Calculated properties

| crystal | space group | system | method | remark | result |
|---|---|---|---|---|---|
| tetragonal CaZn2Ag2 intermetallic | #139 | - | HSEsol+SOC | - | computed bandgap energy 0.0 eV |
| rhombohedral cesium rubidium platinum hydride (CsRbPtH2) | #160 | - | MACE-MPA-0+D3(BJ) (machine-learned potential) | without LO-TO splitting | highest optical phonon frequency at Γ 2033 cm^-1 |
| orthorhombic Co2Al intermetallic | #62 | - | r2SCAN meta-GGA | - | calculated density 6.79 g/cm³; formation energy ΔE_cp relative to the most competing phases 138 meV atom⁻¹; atomisation energy per atom 4.57 eV atom⁻¹; Fermi-level density of states 0.43 per eV per atom |
| RbLuPo2 | R-3m | - | r2SCAN+rVV10 shifted to the HSE06 gap | - | static refractive index n(0) 2.69; clamped-ion dielectric permittivity ε(∞) 7.24; RI at 589 nm 3.20; long-wavelength birefringence 0.190; birefringence at a wavelength of 589 nm 0.474; direct absorption edge (α = 1 μm⁻¹) 2.20 eV |
| NaAg2NiF6 | P21/c | - | r2SCAN+U | - | magnetic moment 0.3 μ_B/atom |
| cubic Zr7Bi intermetallic | #225 | - | r2SCAN meta-GGA | - | free-carrier plasma frequency 4.45 eV; square root of the mean-square Fermi velocity 3.59 ×10⁵ m/s; ρ·λ 9.99 ×10⁻¹⁶ Ω m² |
| NaMnF4 | P21/c | at 300 K | r2SCAN+U | - | frequency at 50% cumulative lattice thermal conductivity 65 cm^-1; frequency at 90% cumulative lattice thermal conductivity 241 cm^-1 |
| tetragonal lithium sodium tantalum sulfide (Li2NaTaS4) | #111 | (001) biaxial strain, ε = +4.5% | r2SCAN+D3(BJ) | - | computed E_g (direct) 3.718 eV |
| cubic PbCs4Ge3Cl12 | #229 | - | r2SCAN+rVV10 | - | germanium electric field gradient (EFG) asymmetry parameter 0.00; magnitude of C_Q(Ge) 9.81 MHz; maximum germanium nuclear quadrupole resonance (NQR) frequency 1.64 MHz |
| cubic cesium lithium europium iodide (Cs2LiEuI6) | #225 | - | r2SCAN+rVV10 | - | magnitude of m_s(Eu) with SOC 6.45 μ_B; total m_s (with SOC) 6.15 μB per formula unit |
| hexagonal SrPdCu4 intermetallic | #187 | - | PET-OMat-S (machine-learned potential) | - | polycrystalline shear modulus in the Voigt-Reuss-Hill approximation 36.02 GPa; Young's modulus E in the Hill approximation 94.96 GPa; elastic constant C11 120.2 GPa; elastic constant C12 59.83 GPa; elastic constant C13 67.07 GPa; elastic constant C33 165.9 GPa |
| monoclinic Al2PtBr4Cl4 | #12 | - | r2SCAN+rVV10 | - | effective mass of electrons 4.00 m_e |